| Compound | Symmetry | Method | Remark | Result |
|---|---|---|---|---|
| V2Mn3CoGa2 | R3m | r2SCAN | - | site magnetic moment (max.) 3.44 μB; spontaneous magnetization 0.84 T; magnitude of the spin polarization at the Fermi level 12 % |
| orthorhombic TaSc2FeS6 | Cmc21 | r²SCAN+rVV10 | - | site magnetic moment (max.) 3.15 μB; spontaneous magnetization 0.00 T; energy of the lowest non-ferromagnetic order relative to the ferromagnetic state -10 meV per magnetic atom |
| MnCu7 | Fm-3m | r2SCAN | - | site magnetic moment (max.) 3.89 μB; spontaneous magnetization 0.00 T; magnitude of the spin polarization at the Fermi level 0.00 %; energy of the lowest non-ferromagnetic order relative to the ferromagnetic state -39 meV per magnetic atom |
| NiCr2ZrO6 | Pna21 | r²SCAN+U | - | site magnetic moment (max.) 2.37 μB; spontaneous magnetization 0.00 T; energy of the lowest non-ferromagnetic order relative to the ferromagnetic state -42 meV per magnetic atom |
| orthorhombic ZrNi2CN4 | Pmm2 | r²SCAN+rVV10 | - | site magnetic moment (max.) 0.85 μB; spontaneous magnetization 0.08 T; magnitude of the spin polarization at the Fermi level 48 % |
| ScTi2Mn | P4/mmm | r2SCAN | - | site magnetic moment (max.) 4.05 μB; spontaneous magnetization 0.04 T; magnitude of the spin polarization at the Fermi level 17 % |
| trigonal RhSrTeO6 | P312 | HSE06 | the magnetic order is undecided | site magnetic moment (max.) 0.54 μB; spontaneous magnetization 0.09 T; energy of the lowest non-ferromagnetic order relative to the ferromagnetic state 0.0 meV per magnetic atom |
| rhombohedral Pd4Ni3 | R-3m | r2SCAN | - | site magnetic moment (max.) 1.11 μB; spontaneous magnetization 0.00 T; magnitude of the spin polarization at the Fermi level 0.00 %; energy of the lowest non-ferromagnetic order relative to the ferromagnetic state -5 meV per magnetic atom |
| hexagonal VCr3S8 | P63/mmc | r2SCAN | - | site magnetic moment (max.) 1.82 μB; spontaneous magnetization 0.00 T |
| rhombohedral CoGeS4 | R-3m | r²SCAN+rVV10 | the magnetic order is undecided | site magnetic moment (max.) 0.18 μB; spontaneous magnetization 0.03 T; magnitude of the spin polarization at the Fermi level 10 %; energy of the lowest non-ferromagnetic order relative to the ferromagnetic state 1 meV per magnetic atom |
| cubic Ni4MgDy | F-43m | r2SCAN | 4f moments left out; the magnetic order is undecided | site magnetic moment (max.) 0.08 μB; spontaneous magnetization 0.03 T; magnitude of the spin polarization at the Fermi level 10 %; energy of the lowest non-ferromagnetic order relative to the ferromagnetic state 0.0 meV per magnetic atom |
| rhombohedral GaCo3Nd2 | R-3m | r2SCAN | 4f moments left out | site magnetic moment (max.) 1.77 μB; spontaneous magnetization 0.44 T; magnitude of the spin polarization at the Fermi level 12 %; energy of the lowest non-ferromagnetic order relative to the ferromagnetic state 6.2 meV per magnetic atom |
| Ti4Mn3Pt | Pmmm | r2SCAN | - | site magnetic moment (max.) 1.31 μB; spontaneous magnetization 0.09 T; magnitude of the spin polarization at the Fermi level 66 % |
| MgFeGa | Pnma | r2SCAN | the magnetic order is undecided | site magnetic moment (max.) 2.63 μB; spontaneous magnetization 0.60 T; magnitude of the spin polarization at the Fermi level 36 %; energy of the lowest non-ferromagnetic order relative to the ferromagnetic state 0.0 meV per magnetic atom |
| Sr3NiPtO6 | R-3c | r2SCAN | - | site magnetic moment (max.) 1.63 μB; spontaneous magnetization 0.00 T; energy of the lowest non-ferromagnetic order relative to the ferromagnetic state -2 meV per magnetic atom |
| UAlGe2 | P4/mmm | r2SCAN | - | site magnetic moment (max.) 1.88 μB; spontaneous magnetization 0.00 T; magnitude of the spin polarization at the Fermi level 0.00 %; energy of the lowest non-ferromagnetic order relative to the ferromagnetic state -85 meV per magnetic atom |